Calculated properties

orthorhombic CoMnSi (Pnma, orthorhombic) / r2SCAN, with faces that a learned potential relaxed and DFT didn't / E_form of a 5 nm particle from MLFF-relaxed slabs not re-relaxed in DFT -0.245 eV/atom
K2Si4O9 (R3m, rhombohedral) / r2SCAN, with faces that a learned potential relaxed and DFT didn't / E_form of a 5 nm particle from MLFF-relaxed slabs not re-relaxed in DFT -2.740 eV/atom